Ga3VO7 (R3m), electrons in the conduction band by r2SCAN + SOC (remark: The electrons are so heavy that they may hop rather than move in bands, which the calculation assumes) -> absolute Seebeck coefficient S(T = 900 K) at doping level N = 1e+18 cm⁻³ -884 μV/K, absolute Seebeck coefficient S(T = 900 K) at doping level N = 1e+19 cm⁻³ -685 μV/K, absolute Seebeck coefficient S(T = 900 K) at doping level N = 1e+20 cm⁻³ -487 μV/K, absolute Seebeck coefficient S(T = 900 K) at doping level N = 1e+21 cm⁻³ -286 μV/K
orthorhombic NaClO4 (Cmcm), electrons by HSE06 + SOC -> absolute Seebeck coefficient S(T = 900 K) at doping level N = 1e+18 cm⁻³ -566 μV/K, absolute Seebeck coefficient S(T = 900 K) at doping level N = 1e+19 cm⁻³ -369 μV/K, absolute Seebeck coefficient S(T = 900 K) at doping level N = 1e+20 cm⁻³ -182 μV/K
Li2Nb4O11 (C2/m), electrons in the conduction band by r2SCAN + SOC -> absolute Seebeck coefficient S(T = 900 K) at doping level N = 1e+18 cm⁻³ -699 μV/K, absolute Seebeck coefficient S(T = 900 K) at doping level N = 1e+19 cm⁻³ -500 μV/K, absolute Seebeck coefficient S(T = 900 K) at doping level N = 1e+20 cm⁻³ -302 μV/K, absolute Seebeck coefficient S(T = 900 K) at doping level N = 1e+21 cm⁻³ -104 μV/K
ordered ZnSe0.75S0.25 (P-43m), hole transport by HSE06 + SOC -> absolute Seebeck coefficient S(T = 900 K) at doping level N = 1e+18 cm⁻³ 678 μV/K, absolute Seebeck coefficient S(T = 900 K) at doping level N = 1e+19 cm⁻³ 480 μV/K, absolute Seebeck coefficient S(T = 900 K) at doping level N = 1e+20 cm⁻³ 288 μV/K, absolute Seebeck coefficient S(T = 900 K) at doping level N = 1e+21 cm⁻³ 135 μV/K